When rhombohedral Pt₂RbS₃ (R-3m) is calculated with r²SCAN, the density is 6.47 g/cm³, the energy above competing phases is -66 meV/atom and the cohesive energy is 4.30 eV/atom.